First-principles data

ScZr2Fe [No. 62] was studied in r²SCAN, where its g(E_F) equals 1.05 per eV per atom.
Within r²SCAN, YCuSi3 [No. 10] is found to have a g(E_F) of 0.16 per eV per atom.
LaMg2PtIn [No. 107] was studied in r²SCAN, where its g(E_F) equals 0.51 per eV per atom.
Within r²SCAN, AgAu5In [C2/c] is found to have a g(E_F) of 0.31 per eV per atom.
Within r²SCAN, Zr2Ti4C3As3 [No. 15] is found to have a g(E_F) of 0.70 per eV per atom.
PdPt4Te8 [No. 166] was studied in r2SCAN+rVV10, where its g(E_F) equals 0.39 per eV per atom.
Sc5Ru6Si [No. 71] was studied in r²SCAN, where its g(E_F) equals 0.52 per eV per atom.
AmTa4O11 [No. 182] was studied in r²SCAN, where its g(E_F) equals 0.36 per eV per atom.
Within r²SCAN, Cu4InGe [No. 216] is found to have a g(E_F) of 0.23 per eV per atom.
Within r²SCAN, Ba2In5Ga3 [P-4m2] is found to have a g(E_F) of 0.22 per eV per atom.
Tc3Pt [No. 194] was studied in r²SCAN, where its g(E_F) equals 0.34 per eV per atom.
Within r²SCAN, CoRhIr [P3m1] is found to have a g(E_F) of 1.19 per eV per atom.
Within r²SCAN, Na2HgCdF8 [No. 2] is found to have a g(E_F) of 0.19 per eV per atom.
Within r²SCAN, Ba3O2F [Immm] is found to have a g(E_F) of 0.26 per eV per atom.
Within r²SCAN, NbAgZn2 [No. 123] is found to have a g(E_F) of 0.36 per eV per atom.
Within r²SCAN, LaMgPd2 [No. 59] is found to have a g(E_F) of 0.43 per eV per atom.
ScCo3C [No. 221] was studied in r²SCAN, where its g(E_F) equals 0.45 per eV per atom.
CaCo3Rh3As4 [No. 187] was studied in r²SCAN, where its g(E_F) equals 0.46 per eV per atom.
Co5ZnGe3 [No. 193] was studied in r²SCAN, where its g(E_F) equals 0.44 per eV per atom.
Ti3RhSi3 [No. 63] was studied in r²SCAN, where its g(E_F) equals 0.45 per eV per atom.
Within r²SCAN, Ti2Co2CuAl5 [No. 127] is found to have a g(E_F) of 0.35 per eV per atom.
Ca2Au3Al5 [No. 36] was studied in r²SCAN, where its g(E_F) equals 0.35 per eV per atom.
Within r²SCAN, LaNiZn2 [No. 63] is found to have a g(E_F) of 0.42 per eV per atom.
Within r²SCAN, YSc3Ga2 [No. 26] is found to have a g(E_F) of 0.61 per eV per atom.